formula, symmetry, theory, remark, result
Ca₂ZrO₄, "Pbam, #55", r²SCAN, -, vibrational entropy (50 K) 4.9 J/(mol K); vibrational entropy (100 K) 25.9 J/(mol K); vibrational entropy (200 K) 82.6 J/(mol K); vibrational entropy (298 K) 133.0 J/(mol K); vibrational entropy (600 K) 240.8 J/(mol K); vibrational entropy (1000 K) 326.9 J/(mol K)
Pd₁₅CuBi₄, "P4/mmm, #123", r²SCAN, -, energy above hull 12 meV/atom; cohesive energy 3.93 eV/atom; states at Fermi level 0.34 per eV per atom; unenhanced Sommerfeld coefficient 16.0 mJ/(mol K²); density 12.46 g/cm³; formation energy with spin-orbit coupling -0.157 eV/atom
Ca₂NiLi₃Ga₄, "P4̄m2, #115", PBEsol+DMFT, -, electronic heat capacity coefficient γ 14.54 mJ/(mol K²)
lithium zinc bromide (Li₂ZnBr₄), "Pnma, #62", r²SCAN, -, vibrational entropy (50 K) 48.3 J/(mol K); vibrational entropy (100 K) 118.3 J/(mol K); vibrational entropy (200 K) 218.4 J/(mol K); vibrational entropy (298 K) 283.5 J/(mol K); vibrational entropy (600 K) 403.2 J/(mol K); vibrational entropy (1000 K) 491.4 J/(mol K)
La₂Ag₄Al₅, "Immm, #71", r²SCAN, -, energy above hull 74 meV/atom; cohesive energy 3.73 eV/atom; states at Fermi level 0.27 per eV per atom; unenhanced Sommerfeld coefficient 6.9 mJ/(mol K²); density 6.01 g/cm³
Ba₃As₂O, "Pbam, #55", r²SCAN+rVV10, -, vibrational entropy (50 K) 43.8 J/(mol K); vibrational entropy (100 K) 108.6 J/(mol K); vibrational entropy (200 K) 195.6 J/(mol K); vibrational entropy (298 K) 252.0 J/(mol K); vibrational entropy (600 K) 354.0 J/(mol K); vibrational entropy (1000 K) 430.2 J/(mol K)
FeRhIr₄, "Pmmm, #47", r²SCAN, -, energy above hull 47 meV/atom; cohesive energy 6.48 eV/atom; states at Fermi level 0.90 per eV per atom; unenhanced Sommerfeld coefficient 12.78 mJ/(mol K²); density 18.6 g/cm³; formation energy with spin-orbit coupling -0.054 eV/atom
Ba2PtTiO6, Fm-3m, r²SCAN, -, isochoric heat capacity (50 K) 33 J/(mol K); isochoric heat capacity (100 K) 92 J/(mol K); isochoric heat capacity (200 K) 168 J/(mol K); isochoric heat capacity (298 K) 202 J/(mol K); isochoric heat capacity (600 K) 235 J/(mol K); isochoric heat capacity (1000 K) 244 J/(mol K)
ErAu₃, "Pmmn, #59", r²SCAN, 4f levels left out, energy above hull 0.0 meV/atom; states at Fermi level 0.32 per eV per atom; unenhanced Sommerfeld coefficient 2.96 mJ/(mol K²); density 16.29 g/cm³; formation energy with spin-orbit coupling -0.785 eV/atom
La₈Co₂S, "C2/m, #12", r²SCAN, -, energy above hull 107 meV/atom; cohesive energy 4.36 eV/atom; states at Fermi level 0.86 per eV per atom; unenhanced Sommerfeld coefficient 22.3 mJ/(mol K²); density 6.16 g/cm³
Hf₂Pt₂InBi, "I4̄2d, #122", r²SCAN, -, isochoric heat capacity (50 K) 60.6 J/(mol K); isochoric heat capacity (100 K) 114.0 J/(mol K); isochoric heat capacity (200 K) 139.2 J/(mol K); isochoric heat capacity (298 K) 144.6 J/(mol K); isochoric heat capacity (600 K) 148.2 J/(mol K); isochoric heat capacity (1000 K) 149.4 J/(mol K)
Ca₂AgAuP₂, "P6̄m2, #187", r²SCAN, -, energy above hull 14 meV/atom; cohesive energy 3.80 eV/atom; states at Fermi level 0.012 per eV per atom; unenhanced Sommerfeld coefficient 0.18 mJ/(mol K²); density 5.94 g/cm³; formation energy with spin-orbit coupling -0.938 eV/atom
Ti₃Ni₂, "Pmmm, #47", r²SCAN, -, energy above hull 52 meV/atom; cohesive energy 4.95 eV/atom; states at Fermi level 0.97 per eV per atom; unenhanced Sommerfeld coefficient 11.45 mJ/(mol K²); density 6.15 g/cm³
Rh₅AuAl₄, "P4/mmm, #123", r²SCAN, -, energy above hull 9 meV/atom; cohesive energy 5.42 eV/atom; states at Fermi level 0.30 per eV per atom; unenhanced Sommerfeld coefficient 7.1 mJ/(mol K²); density 9.91 g/cm³; formation energy with spin-orbit coupling -0.923 eV/atom
Ti₄TaC₅, "I4/m, #87", "r²SCAN, harmonic, at constant volume", -, harmonic heat capacity at 298 K by r2SCAN 172 J/(mol K)
cubic dititanium carbide (Ti2C), -, r²SCAN, -, vibrational entropy (50 K) 1.2 J/(mol K); vibrational entropy (100 K) 8.7 J/(mol K); vibrational entropy (200 K) 30.3 J/(mol K); vibrational entropy (298 K) 50.4 J/(mol K); vibrational entropy (600 K) 94.8 J/(mol K); vibrational entropy (1000 K) 131.1 J/(mol K)
HoAu₂Si₂, "I4/mmm, #139", r²SCAN, 4f levels left out, energy above hull 14 meV/atom; states at Fermi level 0.23 per eV per atom; unenhanced Sommerfeld coefficient 2.65 mJ/(mol K²); density 11.23 g/cm³; formation energy with spin-orbit coupling -0.578 eV/atom
Te₃SeO₈, "P1̄, #2", r²SCAN+rVV10, -, isochoric heat capacity (50 K) 53 J/(mol K); isochoric heat capacity (100 K) 115 J/(mol K); isochoric heat capacity (200 K) 192 J/(mol K); isochoric heat capacity (298 K) 234 J/(mol K); isochoric heat capacity (600 K) 278 J/(mol K); isochoric heat capacity (1000 K) 292 J/(mol K)
Cu₂Ti₂GeO₈, "C2/m, #12", "a learned potential, harmonic, on a structure that the potential relaxed and DFT didn't", -, ratio of the lowest phonon gap's upper edge to its lower (1 if there is no gap) by a learned potential 1; zero-point energy by a learned potential 73.1 meV per atom; vibrational entropy at 298 K by a learned potential 220 J/(mol K)
CuAlCr4Te8, F-43m, r²SCAN+rVV10, -, vibrational entropy (50 K) 64 J/(mol K); vibrational entropy (100 K) 188 J/(mol K); vibrational entropy (200 K) 381 J/(mol K); vibrational entropy (298 K) 508 J/(mol K); vibrational entropy (600 K) 746 J/(mol K); vibrational entropy (1000 K) 923 J/(mol K)
ordered Mg₀.₅Zn₀.₅O, "Pna2₁, #33", "a learned potential, harmonic, on a structure that the potential relaxed and DFT didn't", -, ratio of the lowest phonon gap's upper edge to its lower (1 if there is no gap) by a learned potential 1.11; zero-point energy by a learned potential 69.4 meV per atom; vibrational entropy at 298 K by a learned potential 35.2 J/(mol K)
L12 TiPt3, Pm-3m, PBEsol+DMFT, -, electronic heat capacity coefficient γ 3.112 mJ/(mol K²)
IrNi₆Ag₅, "Immm, #71", PBEsol+DMFT, -, electronic heat capacity coefficient γ 78.32 mJ/(mol K²)
PtO, P42/mmc, PBEsol, -, entropy at 298.15 K 44.04 J/(mol K)